Crystal  Space group  Theory  Shear modulus [GPa]  Young's modulus [GPa]  Poisson ratio  Density [g/cm³]  Hydrostatic bulk modulus [GPa]  Universal anisotropy index
monoclinic C13H10N4S  C2/c  r²SCAN+rVV10  5.9  15.3  0.29  1.45  10.9  1.7